Crystal & Symmetry & Method & Result \\
\hline
Bi2ZnPtO6 & P2_1/c & r2SCAN with spin–orbit coupling & magnitude of the valence-band spin splitting 0.00 meV; VB spin-splitting coefficient α 0.00 eV Å; conduction-band spin splitting Δc 0.00 meV; linear spin-splitting coefficient of the conduction band 0.00 eV Å \\
C14H10HgN6S2 & C2/c & r2SCAN with spin–orbit coupling & magnitude of the valence-band spin splitting 0.00 meV; VB spin-splitting coefficient α 0.00 eV Å; conduction-band spin splitting Δc 0.00 meV; linear spin-splitting coefficient of the conduction band 0.00 eV Å \\
Ba2InO3I & P4/nmm & r2SCAN with spin–orbit coupling & magnitude of the valence-band spin splitting 0.00 meV; VB spin-splitting coefficient α 0.00 eV Å; conduction-band spin splitting Δc 0.00 meV; linear spin-splitting coefficient of the conduction band 0.00 eV Å \\
C10H16B2Cl6P2 & Cmc21 & r2SCAN with spin–orbit coupling & magnitude of the valence-band spin splitting 0.00 meV; conduction-band spin splitting Δc 0.00 meV \\
CoSi3P3 & P2_1 & r2SCAN with spin–orbit coupling & magnitude of the valence-band spin splitting 16 meV; conduction-band spin splitting Δc 9 meV \\
RbRhF4 & I4/mcm & r2SCAN with spin–orbit coupling & magnitude of the valence-band spin splitting 0.00 meV; VB spin-splitting coefficient α 0.00 eV Å; conduction-band spin splitting Δc 0.00 meV; linear spin-splitting coefficient of the conduction band 0.00 eV Å \\
Cs2SeOF4 & Cmcm & r2SCAN with spin–orbit coupling & magnitude of the valence-band spin splitting 0.00 meV; VB spin-splitting coefficient α 0.00 eV Å; conduction-band spin splitting Δc 0.00 meV; linear spin-splitting coefficient of the conduction band 0.00 eV Å \\
LiC2O2 & C2/m & r2SCAN with spin–orbit coupling & magnitude of the valence-band spin splitting 0.00 meV; VB spin-splitting coefficient α 0.00 eV Å; conduction-band spin splitting Δc 0.00 meV; linear spin-splitting coefficient of the conduction band 0.00 eV Å \\
KNaSeO4 & I-4 & r2SCAN with spin–orbit coupling & magnitude of the valence-band spin splitting 0.00 meV; conduction-band spin splitting Δc 0.00 meV \\
Cs3ThF7 & Cm & r2SCAN with spin–orbit coupling & magnitude of the valence-band spin splitting 13 meV; VB spin-splitting coefficient α 0.09 eV Å; conduction-band spin splitting Δc 0.00 meV \\
Cs2Li2SrBr6 & C2/m & r2SCAN with spin–orbit coupling & magnitude of the valence-band spin splitting 0.00 meV; VB spin-splitting coefficient α 0.00 eV Å; conduction-band spin splitting Δc 0.00 meV; linear spin-splitting coefficient of the conduction band 0.00 eV Å \\
C22H24Cd2N6O14 & P-1 & r2SCAN with spin–orbit coupling & magnitude of the valence-band spin splitting 0.00 meV; VB spin-splitting coefficient α 0.00 eV Å; conduction-band spin splitting Δc 0.00 meV; linear spin-splitting coefficient of the conduction band 0.00 eV Å \\
K7Ta(SO4)6 & R-3 & r2SCAN with spin–orbit coupling & magnitude of the valence-band spin splitting 0.00 meV; VB spin-splitting coefficient α 0.00 eV Å; conduction-band spin splitting Δc 0.00 meV; linear spin-splitting coefficient of the conduction band 0.00 eV Å \\
Dion–Jacobson layered perovskite KCa2Nb3O10 & P2_1/m & r2SCAN with spin–orbit coupling & magnitude of the valence-band spin splitting 0.00 meV; VB spin-splitting coefficient α 0.00 eV Å; conduction-band spin splitting Δc 0.00 meV; linear spin-splitting coefficient of the conduction band 0.00 eV Å \\
RaSr4Ti5O15 & P4/mmm & r2SCAN with spin–orbit coupling & magnitude of the valence-band spin splitting 0.00 meV; VB spin-splitting coefficient α 0.00 eV Å; conduction-band spin splitting Δc 0.00 meV; linear spin-splitting coefficient of the conduction band 0.00 eV Å \\
C8H24O12Si8 & R-3 & r2SCAN with spin–orbit coupling & magnitude of the valence-band spin splitting 0.00 meV; VB spin-splitting coefficient α 0.00 eV Å; conduction-band spin splitting Δc 0.00 meV; linear spin-splitting coefficient of the conduction band 0.00 eV Å \\
BaSr2PbCl8 & Pmmm & r2SCAN with spin–orbit coupling & magnitude of the valence-band spin splitting 0.00 meV; VB spin-splitting coefficient α 0.00 eV Å; conduction-band spin splitting Δc 0.00 meV; linear spin-splitting coefficient of the conduction band 0.00 eV Å \\
C16H24CdN8O8 & P-1 & r2SCAN with spin–orbit coupling & magnitude of the valence-band spin splitting 0.00 meV; VB spin-splitting coefficient α 0.00 eV Å; conduction-band spin splitting Δc 0.00 meV; linear spin-splitting coefficient of the conduction band 0.00 eV Å \\
Li2Mg2(SO4)3 & Pbcn & r2SCAN with spin–orbit coupling & magnitude of the valence-band spin splitting 0.00 meV; VB spin-splitting coefficient α 0.00 eV Å; conduction-band spin splitting Δc 0.00 meV; linear spin-splitting coefficient of the conduction band 0.00 eV Å \\
Rb6H5Cl & C2/m & r2SCAN with spin–orbit coupling & magnitude of the valence-band spin splitting 0.00 meV; VB spin-splitting coefficient α 0.00 eV Å; conduction-band spin splitting Δc 0.00 meV; linear spin-splitting coefficient of the conduction band 0.00 eV Å \\
Cs2ThBr4Cl2 & C2/m & r2SCAN with spin–orbit coupling & magnitude of the valence-band spin splitting 0.00 meV; VB spin-splitting coefficient α 0.00 eV Å; conduction-band spin splitting Δc 0.00 meV; linear spin-splitting coefficient of the conduction band 0.00 eV Å \\
CsKCaBr4 & I4mm & r2SCAN with spin–orbit coupling & magnitude of the valence-band spin splitting 5 meV; VB spin-splitting coefficient α 0.07 eV Å; conduction-band spin splitting Δc 0.00 meV \\
Ag2CdSiSe3S & Cm & r2SCAN with spin–orbit coupling & magnitude of the valence-band spin splitting 25 meV; VB spin-splitting coefficient α 0.16 eV Å; conduction-band spin splitting Δc 1 meV; linear spin-splitting coefficient of the conduction band 0.13 eV Å \\
Pb2MgSnCl8 & P2/m & r2SCAN with spin–orbit coupling & magnitude of the valence-band spin splitting 0.00 meV; VB spin-splitting coefficient α 0.00 eV Å; conduction-band spin splitting Δc 0.00 meV; linear spin-splitting coefficient of the conduction band 0.00 eV Å \\
C18H17N3OS & P-1 & r2SCAN with spin–orbit coupling & magnitude of the valence-band spin splitting 0.00 meV; VB spin-splitting coefficient α 0.00 eV Å; conduction-band spin splitting Δc 0.00 meV; linear spin-splitting coefficient of the conduction band 0.00 eV Å \\
RbCeGaS4 & P2_1/m & r2SCAN with spin–orbit coupling & magnitude of the valence-band spin splitting 0.00 meV; VB spin-splitting coefficient α 0.00 eV Å; conduction-band spin splitting Δc 0.00 meV; linear spin-splitting coefficient of the conduction band 0.00 eV Å \\
Al(SO4)(OH)·3H2O & P-1 & r2SCAN with spin–orbit coupling & magnitude of the valence-band spin splitting 0.00 meV; VB spin-splitting coefficient α 0.00 eV Å; conduction-band spin splitting Δc 0.00 meV; linear spin-splitting coefficient of the conduction band 0.00 eV Å \\
BaCuSeF & P4/nmm & r2SCAN with spin–orbit coupling & magnitude of the valence-band spin splitting 0.00 meV; VB spin-splitting coefficient α 0.00 eV Å; conduction-band spin splitting Δc 0.00 meV; linear spin-splitting coefficient of the conduction band 0.00 eV Å \\
Cs2Pd3Te4 & Fmmm & r2SCAN with spin–orbit coupling & magnitude of the valence-band spin splitting 0.00 meV; VB spin-splitting coefficient α 0.00 eV Å; conduction-band spin splitting Δc 0.00 meV; linear spin-splitting coefficient of the conduction band 0.00 eV Å \\
LiSrAsS3 & P2_1/c & r2SCAN with spin–orbit coupling & magnitude of the valence-band spin splitting 0.00 meV; VB spin-splitting coefficient α 0.00 eV Å; conduction-band spin splitting Δc 0.00 meV; linear spin-splitting coefficient of the conduction band 0.00 eV Å \\
NaAu(SO4)2 & P2_1/c & r2SCAN with spin–orbit coupling & magnitude of the valence-band spin splitting 0.00 meV; VB spin-splitting coefficient α 0.00 eV Å; conduction-band spin splitting Δc 0.00 meV; linear spin-splitting coefficient of the conduction band 0.00 eV Å \\
K2Ni3S4 & Fmmm & r2SCAN with spin–orbit coupling & magnitude of the valence-band spin splitting 0.00 meV; VB spin-splitting coefficient α 0.00 eV Å; conduction-band spin splitting Δc 0.00 meV; linear spin-splitting coefficient of the conduction band 0.00 eV Å \\